When Ti2Ag3AuGa2 intermetallic [P4mm, #99] is calculated with PBEsol (remark: another spin order may be lower), the net magnetic moment is 1.71 μB/formula unit.